Calculated properties

We ran r2SCAN+rVV10 on Si (Ia-3) and found that its unit cell volume (16 atoms) is 291.5 Å³.

We ran HSE06 on BaSrCdTeO₆ (Cm, monoclinic) and found that its volume of the unit cell is 285.1 Å³ and its number of atoms in the cell is 20.

We ran PBEsol on Mo₅NbRh₂ (P4̄m2, tetragonal) and found that its unit cell volume (Z = 1) is 121.8 Å³.

When CsLiO₂Cl (Cm, monoclinic) is calculated with r2SCAN, the cell volume is 235.8 Å³, the number of formula units Z is 2 and the volume per atom is 23.58 Å³.

When BaSrCaPbSe₄ (P1, triclinic) is calculated with PBEsol (remark: doubtful: it relaxed to a cell whose proportions differ from the given one's by over 8%), the unit cell volume (Z = 3) is 714.1 Å³ and the volume per atom is 29.76 Å³.

When In₂S₃ (Cc, monoclinic) is calculated with PBEsol, the volume of the conventional unit cell is 507.9 Å³ and the number of formula units Z is 4.

We ran MS2 on Ti₂MoPd (Fm3̄m, cubic) and found that its unit cell volume (16 atoms) is 244.6 Å³.

We ran r2SCAN on Pd₂InF₇ (P1̄, triclinic) and found that its conventional cell volume (20 atoms) is 260.4 Å³.

When Co3Fe2Ni5 (P4/mmm) is calculated with MEAM (force field), the cell volume (10 atoms) is 113.2 Å³.

When CaAg (Cmcm) is calculated with r2SCAN, the unit cell volume is 214.9 Å³ and the number of formula units Z is 4.

We ran r2SCANh on SbB₃O₆ (C2, monoclinic) and found that its unit cell volume is 219.6 Å³ and its number of formula units Z is 2.

When A15 Ti3Ir (Pm-3n) is calculated with r2SCAN+SOC, the unit-cell volume is 124.5 Å³ and the number of atoms in the cell is 8.

When Ni₂W₃O₈ (P6₃mc, hexagonal) is calculated with r2SCAN+U, the volume of the conventional unit cell is 287.3 Å³ and the number of atoms in the cell is 26.

When Al₃NiPt (P3m1, trigonal) is calculated with rSCAN, the unit-cell volume (Z = 1) is 73.70 Å³ and the volume per atom is 14.74 Å³.

When Hg₂GeTe₄ (I4̄, tetragonal) is calculated with vdW-DF3-opt1, the unit cell volume is 452.4 Å³, the number of atoms in the cell is 14 and the volume per atom is 32.32 Å³.

When tetragonal CHN (I4mm, tetragonal) is calculated with PET-OMAD-S+D3(BJ) (machine-learned potential), the unit cell volume (6 atoms) is 73.95 Å³.